Calculated properties

## NbC/GaSb(001) interface
r2SCAN meta-GGA results
specific interfacial energy: 1.19 J/m²